Computed values

When As5 In6 P1 (No. 156) is calculated with r2SCAN+D3(BJ)-ATM, the cell volume is 332.3 Å³ and the number of atoms in the cell is 12.

We ran PBE on Sb1 U1 (No. 166) and found that its cell volume (hexagonal axes) is 177.4 Å³, its number of atoms in the cell is 6 and its volume per atom is 29.56 Å³.

When Ga1 N1 Sc1 Y2 (No. 123) is calculated with PBEsol, the cell volume is 96.16 Å³ and the number of formula units Z is 1.

When Cu (Fm-3m) is calculated with PBEsol, the cell volume (4 atoms) is 45.36 Å³.

We ran r2SCAN on Ba2 Bi1 In1 O6 (No. 225) and found that its cell volume is 607.2 Å³, its number of atoms in the cell is 40 and its volume per atom is 15.18 Å³.

We ran r2SCAN on As1 P1 Pb1 Ru1 (No. 156) and found that its cell volume is 97.27 Å³ and its number of atoms in the cell is 4.

We ran PET-OMat-S (machine-learned potential) on Fe3B2 (P4/mbm) and found that its cell volume (Z = 2) is 86.58 Å³ and its volume per atom is 8.658 Å³.

We ran rev-vdW-DF2 on Ag2 F4 O2 Ru1 (No. 12) and found that its cell volume is 263.4 Å³ and its number of formula units Z is 2.